First-principles data

r2SCAN predicts that the (10-11) surface of hexagonal Rb2KAg9Au6 (space group P6/mmm) has a surface energy per unit area of 0.68 J/m2. r2SCAN gives orthorhombic Y2Rh5Zn5 (space group Pmmm) an average QTAIM charge of Y of 1.81 e, an average QTAIM charge of Rh of -0.80 e and an average QTAIM charge of Zn of 0.08 e. r2SCAN gives monoclinic ZrPd2Au2 (space group C2/m) a calculated VBM–CBM gap of 0.00 eV. r2SCAN predicts that cubic CaThRh4 (space group F-43m) has a bare plasma frequency ωpl of 2.87 eV, a Fermi-surface rms average of vF of 3.29 ×10⁵ m/s and a λ × ρ0 of 21.5 ×10⁻¹⁶ Ω m². r2SCAN predicts that La3InGa2 (space group P4/mmm) has a DOS at the Fermi level of 0.44 per eV per atom. r2SCAN gives cubic LaSc7 (space group Fm-3m) an atomic volume of 26.2 A^3/atom. HISS gives orthorhombic BaLuHO2 (space group Imma) a calculated HISS band gap of 4.69 eV and a calculated excess of the smallest direct bandgap over the fundamental bandgap at the HISS level of 0.59 eV. r²SCAN + SOC gives tetragonal ZrRu4Zn2Ge (space group P4/mmm) a spin magnetization of 0.12 T.